{"compound": "Fe3O4F2", "space_group": "C2/m", "method": "r2SCAN+U", "hole effective density of states (Nv) at room temperature [cm^-3]": 5.4e+19, "VB1–VB2 splitting in the spin channel of the VBM [eV]": 0.42, "depth of the opposite-spin valence-band top below the VBM [eV]": 0.11}
{"compound": "α-Ni₂P₂O₇", "method": "r2SCAN+U", "hole effective density of states (Nv) at room temperature [cm^-3]": 3.2e+20, "VB1–VB2 splitting in the spin channel of the VBM [eV]": 0.04, "depth of the opposite-spin valence-band top below the VBM [eV]": 0.05}
{"compound": "cubic BaU₂N₄", "space_group": "Fd3̄m, no. 227", "method": "r2SCAN", "hole effective density of states (Nv) at room temperature [cm^-3]": 1.1e+21, "VB1–VB2 splitting in the spin channel of the VBM [eV]": 0.00, "depth of the opposite-spin valence-band top below the VBM [eV]": 1.54}
{"compound": "Rb3LiPu2O6", "space_group": "C2/m", "method": "r2SCAN", "hole effective density of states (Nv) at room temperature [cm^-3]": 9.5e+19, "VB1–VB2 splitting in the spin channel of the VBM [eV]": 0.24, "depth of the opposite-spin valence-band top below the VBM [eV]": 2.25}